Simulation summary

We ran r²SCAN on Mg3Au12In (space group P4/mmm) and found that its absorption of a small sphere in water (400 to 700 nm) is 24 μm²/μm³ and its absorption of a small sphere in water (700 to 1350 nm) is 1.8 μm²/μm³.
When tetragonal AlCr2Ni9 (space group P4/mmm) is calculated with r²SCAN, the absorption of a small sphere in water (400 to 700 nm) is 11 μm²/μm³ and the absorption of a small sphere in water (700 to 1350 nm) is 2.9 μm²/μm³.